{"compound": "Fr5AuPoO2", "space_group": "P4/mmm", "method": "r2SCAN+rVV10", "mh (∥ ab) [m0]": 1.5, "m*h,∥c [m0]": 20}
{"compound": "Pa₂SnS₆", "space_group": "C2/c, #15", "method": "r2SCAN+rVV10", "hole eff. mass (16° from a) [m0]": 0.64, "hole effective mass at 16° from the normal to the ab plane [m0]": 2.6, "hole eff. mass (b direction) [m0]": 5.9}
{"compound": "AgBi₂F₁₂", "space_group": "P1̄, #2", "method": "r2SCAN+rVV10", "hole mass 34° off the bc-plane normal [m0]": 4.8}
{"compound": "LiCuGeF₆", "space_group": "P3̄1c, #163", "method": "r2SCAN", "mh (∥ ab) [m0]": 16, "m*h,∥c [m0]": 11}
{"compound": "Y₃Ti₃O₈Se₂", "space_group": "P2₁/m, #11", "method": "r2SCAN+U", "hole mass along the a-axis [m0]": 5.1}
{"compound": "AgIn₅S₈", "space_group": "C2, #5", "method": "r2SCAN+rVV10", "effective hole mass 12° away from the [101] direction [m0]": 0.79, "effective hole mass 12° away from the [101̄] direction [m0]": 1.2, "hole eff. mass (b direction) [m0]": 1.8}
{"compound": "RbLiZnSe₂", "space_group": "I4̄m2, #119", "method": "r2SCAN", "mh (∥ ab) [m0]": 1.1, "m*h,∥c [m0]": 3.7}
{"compound": "Y4O4Te3", "space_group": "Amm2", "method": "r2SCAN", "hole eff. mass (b direction) [m0]": 0.22, "hole mass along the a-axis [m0]": 0.56, "m*h,∥c [m0]": 2.0}